First-principles data

At the PBE+U level, Ni<sub>3</sub>La<sub>2</sub>Gd<sub>2</sub>O<sub>10</sub> (I4/mmm) shows a cell volume of 407.7 Å³ and a number of formula units Z of 2.
At the r²SCAN level, Mn<sub>4</sub>Ti<sub>5</sub>Hf (P4/mmm) shows a unit cell volume of 149.3 Å³, a number of formula units Z of 1 and a volume per atom of 14.93 Å³.
According to r²SCAN, Sn<sub>4</sub>AuRh<sub>2</sub> (R-3m) has a unit cell volume (hexagonal axes) of 440.4 Å³ and a number of atoms in the cell of 21.
At the r2SCAN0 level, Al<sub>7</sub>BeEr<sub>8</sub>O<sub>24</sub> (P1) shows a unit cell volume of 395.2 Å³ and a number of atoms in the cell of 40.
According to r²SCAN, YLiGe (P-62m) has a cell volume (9 atoms) of 184.1 Å³.
At the HSE06 level, Lu3TaV7SiO24 (P1) shows a unit cell volume of 412.9 Å³ and a number of formula units Z of 1.
According to MACE-MPA-0 (machine-learned potential), Ga<sub>2</sub>Pt<sub>4</sub>HfMg (Amm2) has a unit cell volume (16 atoms) of 267.8 Å³.
At the GGA-PBE level, In<sub>3</sub>Cd<sub>8</sub>Co (P6<sub>3</sub>mc) shows a cell volume V of 561.4 Å³ and a number of formula units Z of 2.
According to HSE06, CaSbO<sub>3</sub> (P2<sub>1</sub>/c) has a unit-cell volume of 265.4 Å³ and a number of atoms in the cell of 20.
At the mBEEF level, K2SrIn (P4/mmm) shows a unit-cell volume of 206.4 Å³ and a number of atoms in the cell of 4.
At the r2SCAN+rVV10 level, In<sub>2</sub>Eu<sub>3</sub>P<sub>4</sub> (Pnnm) shows a unit-cell volume of 446.0 Å³, a number of formula units Z of 2 and a volume per atom of 24.78 Å³.
At the GAM level, AgPd<sub>2</sub>Sb (Fm-3m) shows a cell volume of 283.9 Å³, a number of atoms in the cell of 16 and a volume per atom of 17.74 Å³.